DFT results

According to rSCAN, MgSn3N4 (#221) has a unit cell volume (8 atoms) of 101.1 Å³.

According to HSE06, orthorhombic trizirconium tetranitride has a unit cell volume (28 atoms) of 343.3 Å³.

According to PBEsol, BaAgGa3 (#107) has a unit cell volume (Z = 2) of 222.4 Å³.

At the PBEsol level, NaTaN2 (#166) shows a unit cell volume (hexagonal axes, Z = 3) of 141.8 Å³.

According to r²SCAN+D4, InGa3P2As2 (#156) has a unit cell volume of 181.0 Å³, a number of formula units Z of 1 and a volume per atom of 22.63 Å³.

At the r2SCAN level, ScHfN2 (#123) shows a unit cell volume of 45.68 Å³ and a number of formula units Z of 1.

According to r2SCAN, TiMn2Ni3Sb3 (Imm2) has a unit cell volume (18 atoms) of 310.5 Å³.

According to PBEsol, V3B2 (#127) has a unit cell volume (Z = 2) of 96.90 Å³ and a volume per atom of 9.690 Å³.

At the r²SCAN+U level, Mn2CrReO6 (#146) shows a unit cell volume (hexagonal axes, 30 atoms) of 322.5 Å³.

At the PBE level, Sc3GaO6 (#146) shows a unit cell volume (hexagonal axes) of 344.8 Å³ and a number of formula units Z of 3.

At the r2SCAN level, LaAg2ZnIn (#63) shows a unit cell volume of 456.3 Å³ and a number of atoms in the cell of 20.

At the r²SCAN+rVV10 level, Ca2BeWN4 (#5) shows a unit cell volume (16 atoms) of 207.0 Å³ and a volume per atom of 12.94 Å³.